* tetragonal ordered Pt2CdIn0.5Ga0.5 [P4/mmm, no. 123]: r2SCAN volume of the conventional unit cell (16 atoms) 266.6 Å³
* monoclinic hafnium zirconium carbide Hf5ZrC [Cm, no. 8]: PBEsol volume of the conventional unit cell (Z = 2) 275.8 Å³